Computed values

| Formula | Space group | Method | Electron effective mass along b [m_0] |
|---|---|---|---|
| Rb2ScF5 | C2/m | DFT (r2SCAN) | 2.1 |